First-principles data

Crystal	Symmetry	Functional	Heat of formation [eV/atom]
Sn2Sb2Te4S	P-3m1	r²SCAN+rVV10	-0.22
Ni₃PtSi₄	No. 11	r2SCAN meta-GGA	-0.53
BaSrCo4P8	P4/mmm	DFT (PBEsol)	-0.74
ScTiAl₆	No. 187	r2SCAN meta-GGA	-0.39